First-principles data

crystal; symmetry; method; remark; mixing energy relative to Mg8SeSTe6 and Ca8SeSTe6 in the Pm structure [meV/atom]
Ca4Mg4SeSTe6; Pm; r2SCAN+D3(BJ); doubtful: it includes the strain energy of another functional's geometry; 38.01